Computed values

| formula | symmetry | method | result |
|---|---|---|---|
| orthorhombic ordered Mg0.5Cd0.5Se0.5Te0.5 | Pmm2 | PET-OMat-S (machine-learned potential) | unit cell volume (4 atoms) 127.0 Å³ |
| monoclinic LaInF6 | C2 | DFT (r2SCAN) | unit cell volume 619.7 Å³; number of atoms in the cell 48; volume per atom 12.91 Å³ |